First-principles data

We ran r2SCAN+U on monoclinic CuO6RuTa (space group Pc) and found that its quadrupole coupling size (Ru) is 34.7 MHz, its highest NQR line (Ru) is 10.3 MHz, its field gradient Vzz (Ta) is -7.66 ×10²¹ V/m², its field gradient's asymmetry (Ta) is 0.53, its quadrupole coupling size (Ta) is 587 MHz and its highest NQR line (Ta) is 122 MHz.
We ran vdW-DF2 on GaTaO4 (space group Cmmm) (+3% uniaxial strain along [010]) and found that its volume is 12.1 Å³/atom.
When orthorhombic Au3Mg2SnY3 (space group Amm2) is calculated with DFT-r2SCAN, the permittivity at 633 nm (ε1) is -3.9 and the permittivity at 633 nm (ε2) is 19.
When cubic ordered Mg0.125Zn0.875Se (space group F-43m) is calculated with DFT-r2SCAN, the rms displacement along one axis (Mg, 0 K) is 5.9 pm, the rms displacement along one axis (Mg, 300 K) is 11.3 pm, the rms displacement along one axis (Zn, 0 K) is 4.9 pm, the rms displacement along one axis (Zn, 300 K) is 11.2 pm, the rms displacement along one axis (Se, 0 K) is 4.2 pm and the rms displacement along one axis (Se, 300 K) is 9.6 pm.
When orthorhombic ClOTl (space group Pmmn) is calculated with r2SCAN+rVV10, the hole density of states mass is 7.1 m_e, the effective density of valence states at 300 K is 4.8e+20 per cm³ and the distance to the next valence band is 0.00 eV.
When orthorhombic Rh5SnZr2 (space group Pbam) is calculated with DFT-r2SCAN, the elastic constant (C11) is 332 GPa, the elastic constant (C12) is 125 GPa, the elastic constant (C13) is 155 GPa, the elastic constant (C22) is 337 GPa, the elastic constant (C23) is 161 GPa and the elastic constant (C33) is 304 GPa.
When a-C0.65B0.35 (3.013 g/cc) is calculated with r2SCAN with HSE06's shift (remark: a learned potential made the glass; this method failed a lab check: refractive index), the refractive index at 633 nm is 3.345.
When cubic MnO8Sr6 (space group Fm-3m) is calculated with r2SCAN+U shifted to the HSE06 gap, the onset of direct absorption at 10 per μm is 3.79 eV, the direct absorption at 589 nm is 0.00 per μm and the efficiency of an ideal solar cell 0.5 μm thick by direct absorption is 0.8 %.
We ran DFT-r2SCAN on tetragonal Rh2Ti3Zn (space group P4/mmm) and found that its unscreened plasma energy of free electrons is 4.52 eV, its least unscreened plasma energy over polarisations is 3.28 eV, its lowest plasmon is 13.33 eV, its plasmonic quality −ε1/ε2 at 633 nm is 0.19, its sunlight absorbed by an opaque piece is 42 % and its daylight through a 10 nm film is 32 %.
We ran GFN1-xTB (tight binding) on orthorhombic Al2In2NP3 (space group Pmm2) (under uniaxial strain of +3% in the [010] direction) and found that its lowest optical phonon at the zone centre (negative if imaginary) is 57.75 cm⁻¹.
When tetragonal Nb2O8SrTh (space group I-4) is calculated with DFT-r2SCAN, the energy above hull is 20 meV/atom, the cohesive energy is 6.99 eV/atom, the density is 6.33 g/cm³ and the formation energy with spin-orbit coupling is -3.377 eV/atom.
When trigonal ordered W0.25Mo0.75Te0.5Se1.5 (space group P3m1) is calculated with r2SCAN+SOC (remark: The undoped crystal's own electrons and holes change the coefficient by 10 μV/K or more up to 10¹⁸ per cm³ at 600 K and up to 10²⁰ at 900 K, and the second set's often at heavier doping and lower temperature too. Those values, of which some even have their sign reversed, hang on the gap, and on giving electrons and holes the same relaxation time. r2SCAN usually makes a gap too narrow. HSE06 gives these bands a gap of 0.83 eV), the undoped Seebeck coefficient with scattering by density of states (300 K) is -399 μV/K, the undoped Seebeck coefficient with scattering by density of states (600 K) is -222 μV/K and the undoped Seebeck coefficient with scattering by density of states (900 K) is -144 μV/K.
When CoPdPt2O6 (space group Cmmm) is calculated with r2SCAN+U and HSE06, the static permittivity is 10.8.
We ran r2SCAN+rVV10 on amorphous Ti63Al24La13 oxide (remark: a learned potential made the glass) and found that its density is 4.22 g/cm³.
We ran DFT-PBEsol on orthorhombic Fe14MnSi (space group Cmmm) (under uniaxial strain of +1.5% in the [100] direction) and found that its lattice constant a is 5.644 Å, its lattice constant b is 7.817 Å, its lattice constant c is 7.836 Å, its density is 8.309 g/cm³, its mean distance to the nearest neighbour is 2.405 Å and its shortest distance from Si to its first shell of neighbours is 2.410 Å.
When SrCu2O2 (space group I41/amd) is calculated with CHGNet 0.3.0 (machine-learned potential), the volume is 15.0 Å³/atom.
We ran r2SCAN+rVV10 on monoclinic C8H8N6NiS2 (space group P21/c) and found that its field gradient Vzz (Ni) is 8.17 ×10²¹ V/m², its field gradient's asymmetry (Ni) is 0.45, its quadrupole coupling size (Ni) is 32.0 MHz, its highest NQR line (Ni) is 16.5 MHz, its field gradient Vzz (S) is 21.1 ×10²¹ V/m² and its field gradient's asymmetry (S) is 0.24.
We ran EAM (force field) on monoclinic AlCo2Pt2 (space group C2/m) and found that its shear modulus (Hill average) is 60.23 GPa, its Young's modulus (Hill average) is 164.7 GPa, its Poisson's ratio (Hill average) is 0.367, its longitudinal speed of sound in a polycrystal is 4.647 km/s, its transverse speed of sound in a polycrystal is 2.130 km/s and its elastic Debye temperature is 301.0 K.
We ran DFT-r2SCAN on hexagonal LaNbSn3 (space group P63/mmc) and found that its mean Bader charge (La) is 1.47 e, its mean Bader charge (Nb) is 0.61 e and its mean Bader charge (Sn) is -0.69 e.
When CaIn2Bi2 (space group I4/mmm) is calculated with r2SCAN+rVV10, the field gradient Vzz (Ca) is 1.88 ×10²¹ V/m², the field gradient's asymmetry (Ca) is 0.00, the quadrupole coupling size (Ca) is 1.85 MHz, the highest NQR line (Ca) is 0.397 MHz, the field gradient Vzz (In) is 13.5 ×10²¹ V/m² and the field gradient's asymmetry (In) is 0.00.
We ran DFT-r2SCAN on tetragonal Ga3HfRh4 (space group P4/mmm) and found that its bulk modulus is 208 GPa.
We ran r2SCAN+rVV10 on trigonal Br2SiY2 (space group P-3m1) and found that its volume is 28.6 Å³/atom.
We ran r2SCAN+rVV10 shifted to the HSE06 gap on rhombohedral ordered Na0.5Li0.5SnBr3 (space group R3) and found that its refractive index at 589 nm (across c) is 2.23 and its refractive index at 589 nm (along c) is 2.20.
We ran PET-OMAD-S (machine-learned potential) on tetragonal Al6As5Sb (space group P-4m2) (external pressure of 2 GPa) and found that its mean lattice thermal conductivity at 300 K is 32.21 W/(m K), its lattice thermal conductivity across the c axis at 300 K is 35.89 W/(m K), its lattice thermal conductivity along the c axis at 300 K is 24.86 W/(m K) and its mean lattice thermal conductivity at 300 K with a single isotope of each element is 32.43 W/(m K).